Calculated properties

Q: What does DFT (PBEsol) give for Pb2Zn5S5Se2 (R3m)?
A: The unit cell volume (hexagonal axes) is 992.6 Å³, the number of atoms in the cell is 42 and the volume per atom is 23.63 Å³.

Task: estimate the DFT (r2SCAN) result for CdZnGe4O10 (Amm2).
Answer: unit cell volume 362.0 Å³, number of formula units Z 2 and volume per atom 11.31 Å³

Task: estimate the DFT (PBEsol) result for Hf3ZrSi2 (Fmm2).
Answer: unit cell volume (24 atoms) 440.3 Å³

Task: estimate the DFT (LDA) result for CsRbAs2H2 (Cm).
Answer: unit cell volume 292.8 Å³ and number of atoms in the cell 12

Q: What does DFT (PBEsol) give for Na3RbAg2Bi2 (Pm)?
A: The unit cell volume is 239.7 Å³ and the number of atoms in the cell is 8.

Q: What does DFT (r2SCAN) give for TiZnGa2 (P4/mmm)?
A: The unit cell volume is 59.36 Å³, the number of atoms in the cell is 4 and the volume per atom is 14.84 Å³.

Q: What does HISS give for MgCu2GeTe4 (I-42m)?
A: The unit cell volume is 454.0 Å³ and the number of atoms in the cell is 16.

Task: estimate the PBE+D3(BJ) result for Sn2S2SeTe (P3m1).
Answer: unit cell volume 302.0 Å³ and number of formula units Z 2

Task: estimate the r2SCAN+rVV10 result for tellurium (P3121).
Answer: unit cell volume 103.2 Å³ and number of atoms in the cell 3

Task: estimate the SCAN result for TiGaAl2 (I4/mmm).
Answer: unit cell volume 124.6 Å³ and number of atoms in the cell 8

Task: estimate the hybrid DFT (HSE06) result for Ti2CuZn (Cmmm).
Answer: unit cell volume 121.9 Å³, number of atoms in the cell 8 and volume per atom 15.24 Å³

Task: estimate the MS-B86bl result for Ti2SiC (P4/mmm).
Answer: unit cell volume 53.62 Å³ and number of atoms in the cell 4

Task: estimate the r2SCAN+D3(BJ)+SOC result for GaAl3N2As2 (Cmm2).
Answer: unit cell volume 250.4 Å³ and number of formula units Z 2

Task: estimate the DFT (r2SCAN) result for antimony(III) fluoride (Ama2).
Answer: unit cell volume 262.6 Å³, number of atoms in the cell 16 and volume per atom 16.41 Å³

Task: estimate the r2SCAN+rVV10 result for HgPbF6 (R-3).
Answer: unit cell volume (hexagonal axes, Z = 3) 366.1 Å³

Q: What does DFT (r2SCAN) give for AgO2 (R-3m)?
A: The unit cell volume (hexagonal axes) is 115.9 Å³ and the number of formula units Z is 3.

Q: What does rev-vdW-DF2 give for ScB3N4 (Imm2)?
A: The unit cell volume is 166.7 Å³ and the number of atoms in the cell is 16.

Q: What does DFT (r2SCAN) give for Hf3CS2 (R-3m)?
A: The unit cell volume (hexagonal axes) is 279.9 Å³ and the number of atoms in the cell is 18.

Task: estimate the PET-OMat-S (machine-learned potential) result for InGa2P3 (P3m1).
Answer: unit cell volume (6 atoms) 136.2 Å³

Task: estimate the r2SCAN+rVV10 result for cesium hafnium bromide (P63mc).
Answer: unit cell volume (Z = 2) 620.5 Å³

Q: What does vdW-DF-C09 give for MgZn4S3Te2 (Imm2)?
A: The unit cell volume is 478.1 Å³, the number of formula units Z is 2 and the volume per atom is 23.91 Å³.

Q: What does PET-OMat-S (machine-learned potential) give for Nb4Ta2C3 (C2/m)?
A: The unit cell volume is 255.5 Å³, the number of atoms in the cell is 18 and the volume per atom is 14.19 Å³.

Q: What does r2SCAN+rVV10 give for Hf2PNSe (P21/m)?
A: The unit cell volume is 366.4 Å³ and the number of atoms in the cell is 20.

Task: estimate the PET-MAD-S 1.6 (machine-learned potential) result for V2Ir3Zn (P4/mmm).
Answer: unit cell volume (Z = 1) 82.24 Å³

Task: estimate the DFT (PBE) result for LaMg2Ge2 (P-3m1).
Answer: unit cell volume 128.0 Å³ and number of atoms in the cell 5

Q: What does DFT (PBEsol) give for Mn3Se2 (P4mm)?
A: The unit cell volume is 75.36 Å³ and the number of atoms in the cell is 5.

Task: estimate the DFT (r2SCAN) result for Y4ZnS3 (I4/mmm).
Answer: unit cell volume 353.6 Å³, number of formula units Z 2 and volume per atom 22.10 Å³

Task: estimate the PET-OMat-S (machine-learned potential) result for TaVRh2 (P4/mmm).
Answer: unit cell volume 59.37 Å³, number of atoms in the cell 4 and volume per atom 14.84 Å³

Q: What does DFT (PBEsol) give for Pb2SnHf3O9 (P-3m1)?
A: The unit cell volume (15 atoms) is 209.8 Å³ and the volume per atom is 13.98 Å³.

Q: What does rev-vdW-DF2 give for PdAs2F12 (P-1)?
A: The unit cell volume is 205.7 Å³ and the number of formula units Z is 1.

Q: What does DFT (r2SCAN) give for Ca3MgC4N8 (R-3m)?
A: The unit cell volume (hexagonal axes) is 649.6 Å³ and the number of atoms in the cell is 48.

Task: estimate the r2SCAN+D3(BJ) result for zirconium(IV) sulfide (R-3m).
Answer: unit cell volume (hexagonal axes, Z = 6) 414.0 Å³